Calculated properties

DFT (r2SCAN) run on Al1 Na1 S4 Si1 (I-4) finished: conventional cell volume (14 atoms) = 316.5 Å³
PET-OMAD-S (machine-learned potential) run on La2 Mg1 Y1 (P4/mmm) (remark: doubtful: it relaxed to a cell whose proportions differ from the given one's by over 8%) finished: unit cell volume (Z = 1) = 125.5 Å³
DFT (r2SCAN) run on IrCoGeSi (Pmn21) finished: unit-cell volume (8 atoms) = 108.3 Å³
PET-OMat-S (machine-learned potential) run on Hg1 In1 Na1 Sr1 (P4/nmm) finished: cell volume V (8 atoms) = 241.3 Å³, volume per atom = 30.16 Å³